Computed values

## alpha-gadolinium metal
r²SCAN results
a: 3.641 Å
cell parameter along the c axis: 5.915 Å
observed: a = 3.63 Å (hexagonal)

## rhombohedral perovskite LaCuO3, +0.5% (0001) biaxial strain
r²SCAN results
a: 5.524 Å
cell parameter along the c axis: 13.11 Å
volumetric mass density: 7.205 g/cm3
average nearest-neighbor distance: 2.058 Å
minimum first-shell distance around Cu: 1.955 Å
distance from Cu to its farthest first-shell neighbor: 1.955 Å
observed: unstrained LaCuO3 (trigonal, R-3c): a = 5.499, c = 13.217 Å